Task: estimate the DFT (r2SCAN) result for Y2Hf3Zn2 intermetallic [R3m].
Answer: states at the Fermi level per eV per atom of its element (Y 4d) 0.65, states at the Fermi level per eV per atom of its element (Hf 5d) 0.55 and states at the Fermi level per eV per atom of its element (Zn 3d) 0.012

Q: What does r2SCAN+rVV10 give for the tetragonal TaNi2 (001)/SnSe (010) [Cmcm] interface (remark: this method failed a lab check: work of separation)?
A: The work of separation is 1.49 J/m².

Q: What does DFT (r2SCAN) give for LiYSiO4 [P2_1/c]?
A: The field gradient Vzz (Si) is 1.94 ×10²¹ V/m² and the field gradient's asymmetry (Si) is 0.47.

Q: What does DFT (r2SCAN) give for CaPt4Ga2 intermetallic [P4_2/mnm]?
A: The bulk modulus is 163 GPa.

Task: estimate the DFT (r2SCAN) result for SrAg(CO3)2 [C2/c].
Answer: energy above hull 69 meV/atom, cohesive energy 5.32 eV/atom and density 3.86 g/cm³

Q: What does r2SCAN shifted to the HSE06 gap give for RhGeSbO6 [P-31c]?
A: The refractive index at 589 nm (across c) is 2.33 and the refractive index at 589 nm (along c) is 2.30.

Task: estimate the hybrid DFT (HSE06) result for Na2Mg2SbP [P4mm].
Answer: theoretical band gap 1.4 eV

Task: estimate the DFT (r2SCAN) result for Rb2OsO2F4 [C2/m].
Answer: energy above hull 0.0 meV/atom, cohesive energy 4.33 eV/atom, density 5.28 g/cm³ and formation energy with spin-orbit coupling -2.250 eV/atom

Task: estimate the r2SCAN+rVV10 result for the cubic LaBi (100)/hexagonal CdBr2 (0001) [4H polytype] interface (remark: this method failed a lab check: work of separation).
Answer: work of separation 0.256 J/m²

Q: What does r2SCAN+U give for Cr2Ti3V(PO4)6 [P1]?
A: The field gradient Vzz (V) is -6.29 ×10²¹ V/m², the field gradient's asymmetry (V) is 0.99, the quadrupole coupling size (V) is 7.91 MHz and the highest NQR line (V) is 1.52 MHz.

Task: estimate the DFT (r2SCAN) result for BaSr3Au2 [C2/m].
Answer: volume 40 Å³ per atom

Q: What does r2SCAN+rVV10 with HSE06 band edges give for Cr on Ca's site in Sr2CaP2 [Ibam]?
A: The unpaired electrons (charge +2) is 2, the unpaired electrons (charge +1) is 3, the unpaired electrons (charge 0) is 4 and the unpaired electrons (charge -1) is 5.

Q: What does r2SCAN+rVV10, against HSE06's band edges give for substitutional gallium on the germanium site (GaGe) in PtGeSbS4Cl3 [P-1]?
A: The defect's donor level, below the conduction-band bottom is 1.49 eV, the defect's acceptor level, above the valence-band top is 0.63 eV, the defect's deepest level, from the nearer band edge is 0.63 eV, the peak energy of the acceptor's emission is 1.02 eV and the defect's classical barrier to capture is 0.55 eV.

Q: What does DFT (r2SCAN) give for the (100) surface of La2CrN4 [Pnma] (ending in La over 2 N, N, Cr and LaN)?
A: The outer atoms move out from slab middle (La) is -0.06 Å.

Task: estimate the r2SCAN+rVV10 result for Tb2CBrCl [P3m1].
Answer: volume 23 Å³ per atom

Q: What does r2SCAN+rVV10 with HSE06 band edges give for I-42m Cu2WS4(001) on F-43m GaAs(110), fit 2?
A: The valence offset (film less substrate) is -1.39 eV and the conduction offset (film less substrate) is -0.393 eV.

Task: estimate the HISS result for Na2GeBr3Cl [Amm2].
Answer: hole mass (harmonic mean over directions) 1.534 m_e and highest zone-centre vibration of the computed cell 203.0 cm⁻¹

Q: What does r2SCAN+rVV10 give for Al–Si–O–N glass (30.4 at.% Al, 11.8 at.% Si, 34.6 at.% O and 23.1 at.% N) (remark: a learned potential made the glass; this method failed its lab check; its conductivities tend to be low)?
A: The Allen-Feldman thermal conductivity (600 K) is 1.76 W/(m K).

Task: estimate the SevenNet-l3i5 (machine-learned potential) result for Al3Ga2N4As [R3m] (remark: doubtful: it relaxed to a cell whose proportions differ from the given one's by over 8%).
Answer: shear modulus (Hill average) 46.91 GPa, Young's modulus (Hill average) 125.0 GPa, elastic constant C11 233.0 GPa, elastic constant C12 85.82 GPa, elastic constant C13 75.28 GPa and elastic constant C33 190.5 GPa

Task: estimate the PET-OMAD-S (machine-learned potential) result for In3Ga2B2As7 [R3m] (at the lattice parameters of In3Ga2B2P7).
Answer: lowest optical phonon at the zone centre (negative if imaginary) 13.42 cm⁻¹

Task: estimate the r2SCAN+rVV10 result for NbO(N2H6)F5·H2O [Pnma].
Answer: quadrupole coupling size (Nb) 18.7 MHz and highest NQR line (Nb) 2.96 MHz

Q: What does DFT (r2SCAN) give for Nb3Mo3Al2 [R32]?
A: The mean Bader basin volume (Nb) is 16.1 Å³, the mean Bader basin volume (Mo) is 19.1 Å³ and the mean Bader basin volume (Al) is 12.1 Å³.

Q: What does DFT (r2SCAN) give for V3Si [P42/n]?
A: The ratio of the second-greatest to the greatest of the three principal plasma energies is 0.79, the share of sunlight that a flat surface absorbs is 40 %, the transmittance of daylight through a film 10 nm thick is 18.3 %, the plasmonic quality −ε1/ε2 at 555 nm is 0.00, the reflectance at 555 nm is 56 % and the contrast of the reflectance between polarisations at 555 nm is 4 points.

Task: estimate the HSE06 with spin–orbit coupling result for CB electrons in thallium aluminum chloride (TlAlCl4) [Pnma].
Answer: highest power factor over relaxation time (300 K) 12 ×10¹⁰ W/(m K² s), highest power factor over relaxation time (600 K) 13 ×10¹⁰ W/(m K² s) and highest power factor over relaxation time (900 K) 12 ×10¹⁰ W/(m K² s)

Q: What does DFT (r2SCAN) give for TiAuZn4 [P6/mmm]?
A: The mean Bader charge (Ti) is 1.32 e, the mean Bader charge (Au) is -0.97 e and the mean Bader charge (Zn) is -0.09 e.

Task: estimate the DFT (r2SCAN) result for copper niobium oxide (CuNb2O6) [P-1] (for T = 300 K).
Answer: lattice thermal conductivity 8.2 W/(m K), isotopically pure lattice thermal conductivity 8.2 W/(m K), lattice thermal conductivity in 100 nm grains 5.8 W/(m K), lattice thermal diffusivity 3.3 mm²/s, isochoric heat capacity 2.51 MJ/(m³ K) and heat capacity weighted anharmonic linewidth percent of frequency 1.9

Task: estimate the DD-RSH-CAM result for a hydrogen interstitial (H_i) in BaAl2(P2O7)2 [P-1] (remark: further charges may be stable).
Answer: transition level above valence band (+1/-1) 6.34 eV and transition level below conduction band (+1/-1) 3.94 eV

Task: estimate the r2SCAN+rVV10 result for C10H8O5 [P-1].
Answer: electron mass (at 7° from a) 3.3 m_e and electron mass (at 7° from b) 10 m_e

Q: What does DFT (r2SCAN) give for a (101)-oriented surface of Sr2LaPt intermetallic [P4/nmm] (terminated by half a layer of Sr over Pt)?
A: The surface energy is 0.6 J/m².

Task: estimate the DFT (r2SCAN) result for TaWMo2 intermetallic [P4/mmm].
Answer: theoretical band gap 0.0 eV

Task: estimate the r2SCAN+U result for ι-Ce7O12.
Answer: elastic constant (C15) 1.5 GPa

Q: What does DFT (r2SCAN) give for barium tantalum niobium oxide (Ba7Ta2Nb4O21) [R-3m]?
A: The nearest neighbours (Nb–O) is 1.84 Å, the nearest neighbours (Ta–O) is 1.95 Å and the nearest neighbours (Ba–O) is 2.69 Å.